First-principles data

At the r²SCAN level, Y5As3 (P6_3/mcm, no. 193) shows a Curie Weiss temperature of 154 K.
According to r²SCAN, SrCu2Ag3 (P6/mmm) has a states at the Fermi level of 0.40 per eV per atom.
According to MACE-MPA-0 (machine-learned potential), Co2Ag5Al (P4mm, no. 99) has a volume of 15.6 Å³ per atom.
At the r²SCAN level, V5Se4 (I4/m) shows a density of states within about 0.2 eV of the Fermi level of 0.702 states/eV per atom, a shear modulus (Hill average) of 65.28 GPa, a Young's modulus (Hill average) of 163.6 GPa, an elastic constant C11 of 185.5 GPa, an elastic constant C12 of 103.5 GPa and an elastic constant C13 of 66.27 GPa.
According to HSE06 + spin-orbit coupling, MgSe0.625Te0.375/AlSb on InAs(110) (remark: this method failed a lab check: barrier for electrons) has an electron barrier from the first layer into the second of 0.194 eV.
According to HSE, RbLiY2Se4 (Cmcm) has a theoretical band gap of 2.36 eV.
At the r2SCAN+rVV10 level, K2Pa2Te5 (Cmce, no. 64) shows an electrons per atom (filled shells, K 3p) of 6.0, a band centre from the valence band top (filled shells, K 3p) of -14.69 eV, an electrons per atom (filled shells, Pa 6d) of 2.7, an electrons per atom (filled shells, Pa 5f) of 1.8, a band centre from the valence band top (filled shells, Pa 5f) of -1.15 eV and an electrons per atom (filled shells, Te 5s) of 1.7.
According to r2SCAN+U, FrCr(CO3)2 (R-3, no. 148) has an electron mass (in the ab plane) of 2.6 m_e.
According to r2SCAN+rVV10, CuZn3InS5 (P1, no. 1) has a bulk modulus of 79 GPa.
At the r2SCAN+rVV10 with HSE06 band edges level, Sn on W's site in 2H-WSe2 (P63/mmc) (in the growth that favours it most) shows a formation energy with Fermi level in mid gap of 3.46 eV.
At the r2SCAN+rVV10 level, NaTcBr5 (C2/c) shows an electron mass (along c) of 0.52 m_e and an electron mass (normal to the bc plane) of 23 m_e.
At the r²SCAN level, Ti5Au2C3 (R-3m) shows a mean Bader charge (Ti) of 1.63 e, a mean Bader charge (Au) of -1.11 e and a mean Bader charge (C) of -1.98 e.